First-principles data

Compound & Symmetry & Method & Remark & Result \\
\hline
AcInO$_2$Se & P2$_1$/m & r²SCAN & - & ⟨V$_{Bader}$⟩(In) 16.2 Å^3; ⟨V$_{Bader}$⟩(Ac) 23.9 Å^3; ⟨V$_{Bader}$⟩(O) 15.9 Å^3; ⟨V$_{Bader}$⟩(Se) 43.1 Å^3 \\
Mn$_7$CoBi$_4$Sb$_4$ & C2/m & phonons alone in PBEsol, with the spins held in order, at 300 K & relaxed again to a volume 11% smaller than its try's & electron-phonon resistivity ρ$_e$-ph at T = 300 K 37.02 μΩ cm; phonon-limited electron mean free path at 300 K 6.3 nm \\